Simulation summary

Within r²SCAN, LiEu₄(CN₂)₃I₃ (P6₃/mmc) is found to have a valence band effective density of states Nv at 300 K of 1.5e+21 cm⁻³, a splitting between the top valence band and the next same-spin band of 0.00 eV and a depth of the opposite-spin valence-band top below the VBM of 2.91 eV.